DFT results

## tetragonal Cu1 Hf1 Ti1 in P4/mmm
r2SCAN results
average volume per atom: 16.9 Å^3/atom

## rhombohedral Fe1 O8 V3 Zn2 in R-3m
r2SCAN+U results
on-site magnetic moment m_Fe: -3.96 μB
on-site magnetic moment m_V: 1.53 μB